NiS$_{6}$Ta$_{3}$ [No. 182], XPS Ta 4f signal, reference: tantalum, in space group 229; r2SCAN meta-GGA; binding energy from the Fermi level 22.97 eV; binding energy shift 1.37 eV; initial state part of the shift 1.30 eV; screening part of the shift 0.07 eV